Compound; Space group; Method; Result
trigonal BaSn6Te8; P-3; r2SCAN+rVV10; "normalized first moment of the occupied Te 5s projected density of states about E_F -11.17 eV; 5p orbital population per Te atom (occupied states) 4.4; normalized first moment of the occupied Te 5p projected density of states about E_F -2.53 eV"
TlCrTe2; P-3m1; r2SCAN+rVV10; "normalized first moment of the occupied Te 5s projected density of states about E_F -11.47 eV; 5p orbital population per Te atom (occupied states) 4.4; normalized first moment of the occupied Te 5p projected density of states about E_F -2.97 eV"
Y6SbP2S3; C2/m; r2SCAN meta-GGA; "normalized first moment of the occupied P 3p projected density of states about E_F -3.41 eV; 3p orbital population per S atom (occupied states) 4.7; normalized first moment of the occupied S 3p projected density of states about E_F -5.18 eV"
orthorhombic LaCuP2; Fmm2; r2SCAN meta-GGA; normalized first moment of the occupied P 3p projected density of states about E_F -3.25 eV